Calculated properties

Q: What does DD-RSH-CAM give for Nb on Li's site in Li3NbO4 (I-43m)?
A: The (1−/2−) CTL above the VBM is 6.01 eV, the (1−/2−) CTL below the CBM is 1.36 eV, the (2−/3−) CTL above the VBM is 6.10 eV, the (2−/3−) CTL below the CBM is 1.27 eV, the (3−/4−) CTL above the VBM is 6.42 eV and the (3−/4−) CTL below the CBM is 0.95 eV.

Q: What does r²SCAN+rVV10 give for Cs3Rb3Te2Se4 (P-62m)?
A: The splitting of the top two valence bands is 0.00 eV.